[hybrid DFT (HSE06)] TlPt2Se3 (thallium platinum selenide) (space group P-3m1, no. 164): calculated least direct gap = 1.12 eV
[PET-OMAD-S (machine-learned potential)] Cd1 S2 Se3 Zn4 (space group Imm2, no. 44): formation energy = -0.69 eV/atom